Compound, Symmetry, Theory, Result
NbB₂, Pmmn, BEEF-vdW, conventional cell volume (6 atoms) 63.44 Å³
TiMnCu₄In₂, P4/mmm, r2SCAN meta-GGA, conventional cell volume 118.7 Å³; number of formula units Z 1